First-principles data

When V3As2O9 (space group P4bm, no. 100) is calculated with r²SCAN+U+rVV10, the net magnetic moment μ is 0.00 μB/atom.
We ran r2SCAN meta-GGA on Co5Ni2Pt (space group Pmmn, no. 59) and found that its net magnetic moment μ is 1.39 μB/atom.